Calculated properties

Crystal  Symmetry  System  Theory  Result
CdP$_{2}$Si chalcopyrite  -  phosphorus antisite on the cadmium site (P$_{\mathrm{Cd}}$)  r2SCAN with HSE06 band edges  PL band width W(300 K) for hole capture by the 0 state 0.34 eV
gamma-FeLiO$_{2}$  -  -  r2SCAN+U  conduction-band effective mass 7.70 mₑ
monoclinic Mg$_{2}$Se$_{4}$W  Cm  -  r2SCAN+rVV10  total magnetic moment per atom 0.0 μ_B/atom
A15 NiV$_{3}$  -  -  r2SCAN meta-GGA  DOS(E$_{F}$) 0.96 per eV per atom
Ba2MnSi2O7  P-421m  at 300 K  r2SCAN+U  κ$_{ph}$ ∥ a 2.7 W m⁻¹ K⁻¹; lattice thermal conductivity κ$_{l}$ in the b direction 2.7 W m⁻¹ K⁻¹; κ$_{L}$ along c 2.1 W m⁻¹ K⁻¹
Ga$_{2}$Mn$_{2}$Se$_{5}$  -  2D form, bilayer, parallel stacking, Se above subsurface Se  HSE06 hybrid DFT  largest local magnetic moment (spin contribution) 4.596 μB
rhombohedral BaCa$_{3}$Ge$_{8}$  R32  under uniaxial strain of -4.5% in the [0001] direction  GGA-PBEsol  wavenumber of the lowest-lying optical phonon at the Brillouin zone centre (negative if imaginary) -50.65 cm⁻¹
monoclinic AgAu$_{5}$Ga$_{6}$Zn$_{3}$  C2/m  far configuration  HSE12  density of states within about 0.4 eV of the Fermi energy 0.299 states/eV per atom
monoclinic F$_{6}$SrTe  C2/m  -  GGA-PBEsol  G$_{VRH}$ 13.68 GPa; modulus of elasticity (Hill average) 31.29 GPa; Hill-averaged Poisson ratio 0.144; longitudinal acoustic velocity (polycrystalline average) 3.280 km s⁻¹; aggregate shear-wave velocity V$_{S}$ 2.116 km s⁻¹
rhombohedral O$_{12}$RhY$_{6}$  R$\bar{3}$  -  r2SCAN meta-GGA  elastic stiffness C15 5.0 GPa
chalcopyrite As$_{2}$MgSn  -  -  r2SCAN+rVV10  elastic stiffness C11 76.1 GPa; elastic stiffness C12 43.7 GPa; elastic stiffness C13 45.3 GPa; elastic stiffness C33 73.9 GPa; elastic stiffness C44 34.9 GPa; elastic stiffness C66 31.6 GPa
MgCu2SnSe4  I-4  -  B3LYP  theoretical band gap 1.3 eV